DFT-PBE predicts that Sn4SSe3 (Pmmm) has a unit cell volume of 217.1 Å³ and a number of formula units Z of 1. DFT (r2SCAN) gives chalcopyrite magnesium silicon nitride a unit cell volume of 168.6 Å³ and a number of formula units Z of 4. SG4 predicts that Bi3Sn2Zn2As (C2) has a conventional cell volume (16 atoms) of 502.3 Å³. hybrid DFT (HSE06) gives ScGeNO2 (Imma) a conventional cell volume (Z = 4) of 198.7 Å³ and a volume per atom of 9.936 Å³. PET-OMat-S (machine-learned potential) predicts that ReWO6 (P4/mmm) has a volume of the conventional unit cell of 112.3 Å³, a number of atoms in the cell of 8 and a volume per atom of 14.03 Å³. rev-vdW-DF2 predicts that InBN2 (Pmmn) has a cell volume of 90.78 Å³ and a number of atoms in the cell of 8. DFT-PBEsol predicts that C3Si (P3m1) has a unit cell volume of 64.42 Å³, a number of formula units Z of 2 and a volume per atom of 8.052 Å³. r2SCAN+rVV10 predicts that ordered Mg0.5Hg0.5SiP2 (I-4) has a cell volume of 332.3 Å³ and a number of atoms in the cell of 16. MACE-MPA-0 (machine-learned potential) gives MoMn6Co (P-6m2) a unit cell volume of 92.16 Å³ and a number of formula units Z of 1. PET-MAD-S 1.6+D3(BJ) (machine-learned potential) predicts that CdTiCl6 (C2) has a volume of the conventional unit cell (16 atoms) of 400.5 Å³. DFT-PBEsol gives NaCl-type gallium arsenide a cell volume of 149.1 Å³ and a number of atoms in the cell of 8. PET-OMat-S (machine-learned potential) predicts that Bi3AuCu2Ca6 (Immm) has a volume of the conventional unit cell of 656.9 Å³ and a number of atoms in the cell of 24. HSE06+D3 predicts that Zr4S7Se (Cm) has a unit cell volume of 567.7 Å³ and a number of formula units Z of 2. DFT (LDA) gives Ga5IrNb (P4/mmm) a unit cell volume (Z = 1) of 111.5 Å³. BEEF-vdW gives ordered BeZnTe0.5S1.5 (Cm) a cell volume of 311.4 Å³ and a number of atoms in the cell of 16. DFT-PBE predicts that AlYGe (Cmcm) has a unit cell volume (Z = 4) of 246.1 Å³.